DFT results

* Fe$_7$Mo$_6$ mu phase: r2SCAN shear modulus 91 GPa